TaMoFe4 (space group F-43m), W_Mo center, 1 in 4; PBEsol+DMFT; largest lasting moment of a d shell in the paramagnet: 0.898 μB; largest instantaneous moment of a d shell: 2.023 μB
rhombohedral perovskite LaAlO3, F_O-F_O associate; PBE0; binding energy (positive if they attract) (F_O(+1) + F_O(+1) → F_O–F_O(+2)): -0.21 eV
Er2CuAu (space group Fm-3m); PBEsol; density: 11.74 g/cm³; mean distance to the nearest neighbour: 3.012 Å; lattice constant a: 6.957 Å; mean distance from the Er site to its 8 nearest neighbours: 3.012 Å
Ba3Rh2 (space group R-3); r2SCAN; mean Bader charge (Ba): 0.97 e; mean Bader charge (Rh): -1.46 e
Fe2AlB2 MAB phase, at 300 K; r2SCAN; frequency below which heat is carried (50%): 163 cm-1; frequency below which heat is carried (90%): 255 cm-1
SrMg2CrN4 (space group Pmn2_1), positive charge carriers (holes); r2SCAN+SOC; Seebeck coefficient at 900 K (doping 1e+18 per cm³): 810 μV/K; Seebeck coefficient at 900 K (doping 1e+19 per cm³): 611 μV/K; Seebeck coefficient at 900 K (doping 1e+20 per cm³): 414 μV/K; Seebeck coefficient at 900 K (doping 1e+21 per cm³): 224 μV/K
Ag2CdGeSe2Te2 (space group C2), +0.5% uniaxial strain along [010]; BLYP; theoretical band gap: 0.00 eV
SiO2(100) [P4_32_12] on hexagonal MoSe2(0001); r2SCAN+rVV10; shortest distance across: 2.39 Å